First-principles data

Ta in P6$_{3}$/mmc, No. 194
functional: DFT (r2SCAN)
5d-projected local density of states at the Fermi level per eV per tantalum atom: 0.37

Ga$_{2}$Hg$_{3}$O$_{6}$ in R$\bar{3}$c, No. 167
functional: DFT (PBEsol)
remark: doubtful
hole effective mass m$_{h}$* harmonically averaged over directions: 2.456 mₑ

tetragonal InTlSe$_{2}$
functional: LDA (VWN)
calculated E$_{g}$^dir: 0.534 eV
experiment: smallest direct gap = 1.36 eV (TlSe type, single crystal, forbidden direct transition, extrapolated to zero pressure, optical absorption)

PbHgSe$_{2}$ in Pmc2$_{1}$, No. 26
functional: B3PW91
calculated E$_{g}$^dir: 2.085 eV